Calculated properties

[DFT (r2SCAN)] zirconium iron silicide (ZrFeSi2) in Pnma, 57Fe nuclear gamma resonance (NGR) spectrum: Fe IS vs. α-Fe = 0.15 mm/s, Fe quadrupole splitting = 0.50 mm/s, electric field gradient Vzz at Fe = 2.71 ×10²¹ V/m², electric field gradient asymmetry η at the iron nucleus = 0.82